* wurtzite-stannite CdCu2SiS4: DFT-PBEsol unit cell volume 300.3 Å³, number of formula units Z 2
* rock-salt SrSe in Fm-3m: HSEsol unit cell volume (8 atoms) 238.8 Å³, volume per atom 29.85 Å³
* InTlSe in P21/m, #11: SOGGA unit cell volume 175.0 Å³, number of formula units Z 2
* TiZr3La4Si4 in I-42m, #121: DFT (r2SCAN) unit cell volume (24 atoms) 589.1 Å³
* In2TeS in P2/m, #10: PET-MAD-S 1.6 (machine-learned potential) (remark: doubtful: it relaxed to a cell whose proportions differ from the given one's by over 8%) unit cell volume 218.6 Å³, number of formula units Z 2
* Ga3In2As5 in Imm2, #44: DFT-PBEsol unit cell volume (20 atoms) 496.0 Å³
* GaRh2Co4Mo in P4/mmm, #123: DFT (r2SCAN) unit cell volume (8 atoms) 96.48 Å³
* BiPtEr in F-43m, #216: SOGGA11 unit cell volume (12 atoms) 304.6 Å³
* CoRuSi2 in P21, #4: DFT-PBEsol unit cell volume (Z = 2) 94.98 Å³
* Mn2CdTe3 in P3m1, #156: DFT-PBE unit cell volume 306.1 Å³, number of formula units Z 2
* V3Ba2Cs2F12 in P-3, #147: r²SCAN+U unit cell volume (Z = 1) 304.8 Å³
* Sc3ZnGa3Ge2 in P-62m: MACE-MPA-0 (machine-learned potential) unit cell volume 161.7 Å³, number of formula units Z 1
* CoFeP2 in Pmc21, #26: DFT (r2SCAN) unit cell volume 89.68 Å³, number of formula units Z 2
* AlOs3Ru2B4 in Pmmm, #47: DFT (r2SCAN) unit cell volume (Z = 1) 109.3 Å³, volume per atom 10.93 Å³
* LiNbO3-type ZnSnO3 in R3c: PET-OMat-S (machine-learned potential) unit cell volume (hexagonal axes, Z = 6) 352.6 Å³
* AgCo5Ti4 in P4/mmm, #123: DFT-PBEsol unit cell volume 127.5 Å³, number of formula units Z 1